First-principles data

Compound; Space group; Functional; Remark; Result
rhombohedral ZnNi2WO6 (zinc nickel tungsten oxide); R3; DFT-HSE06; -; highest Ni on-site moment magnitude within atom-centered spheres 1.70 μ_B
TlFeCr2O8; C2/m; DFT-HSE06; -; highest Fe on-site moment magnitude within atom-centered spheres 4.03 μ_B
CuCo(SO4)2; P21/c; DFT-HSE06; -; "highest Co on-site moment magnitude within atom-centered spheres 2.63 μ_B; highest Cu on-site moment magnitude within atom-centered spheres 0.79 μ_B"
triclinic NiNb2O6 (nickel niobium oxide); P1; DFT-HSE06; -; highest Ni on-site moment magnitude within atom-centered spheres 1.71 μ_B
monoclinic Na3NiCO7P; P21/m; DFT-HSE06; -; highest Ni on-site moment magnitude within atom-centered spheres 1.73 μ_B
trigonal LiBiCoF6 (lithium bismuth cobalt fluoride); P-31c; DFT-HSE06; -; highest Co on-site moment magnitude within atom-centered spheres 2.65 μ_B
Ti3Pd4Sb4; Pm; DFT-HSE06; -; highest Ti on-site moment magnitude within atom-centered spheres 0.76 μ_B
triclinic CuSnB2O6; P-1; DFT-HSE06; -; highest Cu on-site moment magnitude within atom-centered spheres 0.80 μ_B
monoclinic Ag3NiBr8 (silver nickel bromide); C2/m; DFT-HSE06; -; "highest Ni on-site moment magnitude within atom-centered spheres 1.65 μ_B; highest Ag on-site moment magnitude within atom-centered spheres 0.31 μ_B; highest Br on-site moment magnitude within atom-centered spheres 0.27 μ_B"
FeNpO4; P21/c; DFT-HSE06; -; "highest Fe on-site moment magnitude within atom-centered spheres 3.48 μ_B; highest Np on-site moment magnitude within atom-centered spheres 1.07 μ_B"
Na9Co2O7; Pca21; DFT-HSE06; -; "highest Co on-site moment magnitude within atom-centered spheres 2.86 μ_B; highest O on-site moment magnitude within atom-centered spheres 0.21 μ_B"
monoclinic WRbOBr4; C2/m; DFT-HSE06; -; highest W on-site moment magnitude within atom-centered spheres 0.41 μ_B
orthorhombic Sr3CaSb2 (strontium calcium antimonide); Ibam; DFT-HSE06; -; "highest Ca on-site moment magnitude within atom-centered spheres 0.25 μ_B; highest Sr on-site moment magnitude within atom-centered spheres 0.21 μ_B"
monoclinic CuEr2B4O10; P21/c; DFT-HSE06; 4f moments left out; highest Cu on-site moment magnitude within atom-centered spheres 0.75 μ_B
tetragonal TiNbO4 (titanium niobium oxide); I41md; DFT-HSE06; -; highest Ti on-site moment magnitude within atom-centered spheres 0.66 μ_B
orthorhombic Ni2PuO6 (nickel plutonium oxide); Pnnm; DFT-HSE06; -; "highest Pu on-site moment magnitude within atom-centered spheres 1.54 μ_B; highest Ni on-site moment magnitude within atom-centered spheres 1.42 μ_B; highest O on-site moment magnitude within atom-centered spheres 0.16 μ_B"